According to RPA@r2SCAN, Hf2BC3 in Imm2, no. 44 (remark: doubtful: the cell and its end members may not have kept one structure) has a formation energy referenced to the P6/mmm phases of HfB2 and HfC2 of 68.25 meV per atom.